Simulation summary

Boltzmann equation in r2SCAN+U predicts that Sr3LaAgMn2O9 in P3 has a relative contribution of phonon coherences to the lattice thermal conductivity at room temperature (BTE, r2SCAN+U) of 29.26 % and a mean phonon Γ/ω (r2SCAN+U, 300 K) of 2.7 %.